First-principles data

Pt₂Ni₂GeSi₃ (space group Pm) | r2SCAN | volume of the unit cell (8 atoms): 111.5 Å³ | volume per atom: 13.94 Å³
Sn5Ge2Pb3 (space group Imm2) | BEEF-vdW | volume of the unit cell (20 atoms): 745.8 Å³ | volume per atom: 37.29 Å³
gold dioxide (space group Cmcm) | PBE+D3(BJ) | volume of the unit cell (12 atoms): 163.6 Å³
CoAlO3 (space group R-3) | SOGGA | volume of the unit cell (hexagonal axes): 253.5 Å³ | number of formula units Z: 6
Mo₃Ta₂Nb (space group Cmm2) | PBEsol | volume of the unit cell: 196.6 Å³ | number of formula units Z: 2 | volume per atom: 16.38 Å³
Sc₆BiS₃ (space group P2₁/m) | r2SCAN | volume of the unit cell: 418.8 Å³ | number of formula units Z: 2
BeGeAs₂ (space group I4̄2d) | HSE06+D3 | volume of the unit cell (16 atoms): 302.7 Å³
FeLaC₂ (space group Amm2) | r2SCAN | volume of the unit cell (8 atoms): 114.1 Å³ | volume per atom: 14.26 Å³
MoB₂O₆ (space group Pmn2₁) | r2SCAN+U | volume of the unit cell (18 atoms): 236.9 Å³
Bi₂Na₃Rb₂Cs (space group R3̄m) | MACE-MPA-0 (machine-learned potential) | volume of the unit cell (hexagonal axes): 1114 Å³ | number of atoms in the cell: 24 | volume per atom: 46.43 Å³
IGZO (space group R3m) | PBE | volume of the unit cell (hexagonal axes, 21 atoms): 255.8 Å³ | volume per atom: 12.18 Å³
SrCa2GeS4 (space group P21/c) | r2SCAN | volume of the unit cell: 776.3 Å³ | number of atoms in the cell: 32
CaAg6P (space group Cmcm) | r2SCAN | volume of the unit cell: 592.0 Å³ | number of atoms in the cell: 32
Si₂P₆O₃F₂ (space group P2) | r2SCAN+rVV10 | volume of the unit cell (52 atoms): 1058 Å³
In₂BiTe₄ (space group I4/m) | r2SCAN+rVV10 | volume of the unit cell (14 atoms): 500.6 Å³
YPtGa (space group Pnma) | r2SCAN | volume of the unit cell: 233.4 Å³ | number of atoms in the cell: 12
Mn6SiGe (space group P4/mmm) | PBEsol (remark: doubtful) | volume of the unit cell: 88.75 Å³ | number of atoms in the cell: 8
Ir₂Pd₃RuSi₃ (space group Ima2) | r2SCAN | volume of the unit cell: 506.9 Å³ | number of formula units Z: 4
Ga₇Ni₂Mn₇ (space group Pmm2) | r2SCAN | volume of the unit cell: 218.7 Å³ | number of atoms in the cell: 16
AlIn₃Mg₂O₈ (space group R3̄m) | PET-OMAD-S (machine-learned potential) | volume of the unit cell (hexagonal axes): 504.6 Å³ | number of atoms in the cell: 42
CaBSbO₅ (space group P3₁21) | r2SCAN | volume of the unit cell (Z = 3): 303.4 Å³
aluminum niobate (space group P4̄2₁m) | PBEsol | volume of the unit cell (Z = 2): 126.6 Å³ | volume per atom: 10.55 Å³
L12 PbPd₃ | PBEsol | volume of the unit cell (4 atoms): 65.80 Å³
Sn4Ge4SeS7 (space group P21) | rev-vdW-DF2 | volume of the unit cell (32 atoms): 739.5 Å³
antifluorite magnesium silicide | HSE06 | volume of the unit cell: 253.9 Å³ | number of atoms in the cell: 12 | volume per atom: 21.16 Å³
Sc₂Si (space group P6₃/mmc) | r2SCAN | volume of the unit cell (6 atoms): 114.1 Å³ | volume per atom: 19.01 Å³
defect stannite zinc thiogallate | PBE+D4 | volume of the unit cell (14 atoms): 284.0 Å³ | volume per atom: 20.29 Å³
MoCo3 (space group I4/mmm) | PBEsol | volume of the unit cell (8 atoms): 89.82 Å³
ordered GeSe₀.₅S₀.₅ (space group Pmc2₁) | rev-vdW-DF2 | volume of the unit cell: 178.5 Å³ | number of atoms in the cell: 8
ScInGaN3 (space group P3m1) | PET-MAD-S 1.6 (machine-learned potential) | volume of the unit cell (6 atoms): 82.85 Å³
PtTaTe₄ (space group P2/m) | PBE+D3(BJ) | volume of the unit cell (6 atoms): 156.0 Å³ | volume per atom: 26.00 Å³
Ag₂RbCsS₂ (space group P4mm) | HSE06 | volume of the unit cell (6 atoms): 164.6 Å³